Simulation summary

Calculations on LiCa5V3O9 (space group P1) with HSE06 yield a unit cell volume (18 atoms) of 210.6 Å³ and a volume per atom of 11.70 Å³.

With MS0, we obtain for CsRbAgBi (space group Ama2, orthorhombic) a unit cell volume of 686.0 Å³ and a number of formula units Z of 4.

With r2SCAN, we obtain for GdTlTe2 (space group R-3m, rhombohedral) a unit cell volume (hexagonal axes) of 425.8 Å³ and a number of atoms in the cell of 12.

With r2SCAN, we obtain for OsAs2Se (space group Pnnm, orthorhombic) a unit cell volume of 298.1 Å³ and a number of atoms in the cell of 16.